DFT results

Eliashberg theory (on r2SCAN's linear response, with PBEsol's spin-orbit correction) run on LiPdSb (P63/mmc) finished: Sommerfeld coefficient γ (r2SCAN, SOC-corrected where applicable) = 4.24 mJ/(mol K²), anisotropic Eliashberg T_c (r2SCAN, with any spin-orbit correction) = 3.1 K, EPC constant λ = 0.79, isotropic Eliashberg T_c (r2SCAN, SOC-corrected where applicable) = 2.9 K, r2SCAN Fermi-surface spread of the superconducting gap Δ_k, including any spin-orbit correction = 60 %, intrinsic London penetration depth from r²SCAN, with any correction for spin-orbit coupling = 45 nm
r2SCAN with the coupling to phonons run on ZrZnAl2 (P4/mmm) finished: Sommerfeld coefficient γ (r2SCAN, SOC-corrected where applicable) = 2.58 mJ/(mol K²)
Eliashberg theory (on r2SCAN's linear response, with PBEsol's spin-orbit correction) run on SiTe2 (P-3m1) (remark: relaxed again to a c axis 8% longer than its try's) finished: Sommerfeld coefficient γ (r2SCAN, SOC-corrected where applicable) = 6.17 mJ/(mol K²), anisotropic Eliashberg T_c (r2SCAN, with any spin-orbit correction) = 4.3 K, EPC constant λ = 0.79, isotropic Eliashberg T_c (r2SCAN, SOC-corrected where applicable) = 3.9 K